First-principles data

We ran r2SCAN+rVV10 on MgPb$_2$F$_6$ in P-3m1 and found that its unit-cell volume is 115.6 Å³ and its number of atoms in the cell is 9.
When Mg$_2$BN$_2$Br in C2/c is calculated with r2SCAN+rVV10, the volume of the conventional unit cell is 366.7 Å³ and the number of atoms in the cell is 24.